According to DFT-r2SCAN, Bi<sub>2</sub>O<sub>3</sub> (bismuth oxide) in #206 has a unit-cell volume of 1372 Å³ and a number of formula units Z of 16. According to PET-OMat-S (machine-learned potential), Ti3ReAu2 in P4/mmm has a cell volume of 99.89 Å³ and a number of atoms in the cell of 6. According to optB88-vdW, 2H-tungsten diselenide has a volume of the conventional unit cell of 128.7 Å³ and a number of atoms in the cell of 6. According to DFT-r2SCAN, Cl<sub>4</sub>H<sub>4</sub>LaN in #88 has a unit cell volume (40 atoms) of 714.8 Å³.